Computed values

Calculations on PdPt2Ga2 (space group No. 12) with r2SCAN yield a DOS at the Fermi level (SOC included) of 0.26 per eV per atom.

With r2SCAN, we obtain for Hf4Ru2In5 (space group No. 10) a DOS at the Fermi level (SOC included) of 0.52 per eV per atom.

With r2SCAN, we obtain for Ag2AuZn (space group No. 139) a DOS at the Fermi level (SOC included) of 0.27 per eV per atom.

With r2SCAN, we obtain for Ta6Si5 (space group No. 72) a DOS at the Fermi level (SOC included) of 0.43 per eV per atom and an atomisation energy per atom including spin-orbit effects of 6.74 eV atom⁻¹.